First-principles data

* TaRhPdPt (I-4m2): r2SCAN meta-GGA interband imaginary permittivity ε″ at 0.5 eV 47, interband imaginary permittivity ε″ at 0.75 eV 37, interband imaginary permittivity ε″ at 1 eV 31, interband imaginary permittivity ε″ at 1.25 eV 28, interband imaginary permittivity ε″ at 1.5 eV 22, interband imaginary permittivity ε″ at 2 eV 20
* Mg4NiAg3 (P4/mmm): r2SCAN meta-GGA DOS at EF 0.35 per eV per atom